Computed values

dhcp Ag / PET-OMAD-S (machine-learned potential) / entropy at 298.15 K 40.91 J/(mol K); vs measured: Ag (native silver, Fm-3m): standard entropy = 42.55 J/(mol K) (298 K)
ScGaN2 (space group R-3m) / GGA-PBEsol / entropy at 298.15 K 72.56 J/(mol K)
B2AlN3 (space group P3m1) / PET-OMAD-S (machine-learned potential) / entropy at 298.15 K 37.998 J/(mol K)
CaGaGeH (space group P3m1) / GGA-PBEsol / entropy at 298.15 K 107.52 J/(mol K)